{"formula": "TiGeO4", "sg": "I41/amd", "xc": "SCAN+rVV10", "unit cell volume (24 atoms) [Å³]": 250.3, "volume per atom [Å³]": 10.43}
{"formula": "LiCu2BeAlTe4", "sg": "Pnma", "xc": "r2SCAN meta-GGA", "unit cell volume [Å³]": 837.7, "number of atoms in the cell": 36}
{"formula": "Ta2TiN3", "sg": "P-62c", "xc": "PET-OMat-S (machine-learned potential)", "unit cell volume (12 atoms) [Å³]": 134.2}
{"formula": "Mg6P2SbAs", "sg": "C2/m", "xc": "DFT (PBE)", "unit cell volume [Å³]": 485.3, "number of formula units Z": 2, "volume per atom [Å³]": 24.27}
{"formula": "Y2RuO6", "sg": "C2/c", "xc": "r²SCAN+rVV10", "unit cell volume [Å³]": 902.9, "number of formula units Z": 8}
{"formula": "Bi2Cu4O5", "sg": "Pnna", "xc": "r2SCAN meta-GGA", "unit cell volume [Å³]": 633.6, "number of formula units Z": 4}
{"formula": "Sn3Ge2", "sg": "Cm", "xc": "SCAN", "unit cell volume [Å³]": 603.6, "number of formula units Z": 4}
{"formula": "ilmenite cadmium metastannate", "xc": "DFT-LDA", "unit cell volume (hexagonal axes, 30 atoms) [Å³]": 377.3}
{"formula": "RhCu2Al3", "sg": "P-3m1", "xc": "BEEF-vdW", "unit cell volume [Å³]": 81.19, "number of formula units Z": 1}
{"formula": "TiWCu", "sg": "I4mm", "xc": "vdW-DF2", "unit cell volume [Å³]": 94.73, "number of formula units Z": 2}
{"formula": "Ba2SrCaAu", "sg": "P4/mmm", "xc": "r²SCAN+SOC", "unit cell volume [Å³]": 248.1, "number of atoms in the cell": 5, "volume per atom [Å³]": 49.63}
{"formula": "cubic lutetium dihydride", "xc": "OFR2", "unit cell volume [Å³]": 122.3, "number of atoms in the cell": 12}
{"formula": "Ca2MgSe3", "sg": "Cc", "xc": "vdW-DF-cx", "unit cell volume [Å³]": 772.8, "number of formula units Z": 4}
{"formula": "BiGaTe3", "sg": "R3m", "xc": "r2SCAN meta-GGA", "unit cell volume (hexagonal axes) [Å³]": 446.5, "number of formula units Z": 3}
{"formula": "C12H4F4Cl2O2", "sg": "P-1", "xc": "r²SCAN+D3(BJ)-ATM", "unit cell volume (Z = 1) [Å³]": 299.7}
{"formula": "Ti2Ge2SbTe", "sg": "P4mm", "xc": "r2SCAN meta-GGA", "unit cell volume (6 atoms) [Å³]": 114.4}